DFT results

Compound & Symmetry & Method & σ_abs/V for a small spherical nanoparticle in water at λ = 400–700 nm [μm²/μm³] & σ_abs/V for a small spherical nanoparticle in water at λ = 700–1350 nm [μm²/μm³] \\
\hline
Sc4CuGaO & Cmcm, no. 63 & r2SCAN & 17 & 4.1 \\
Zr4CuP & P4/mcc & r2SCAN & 17 & 4.6 \\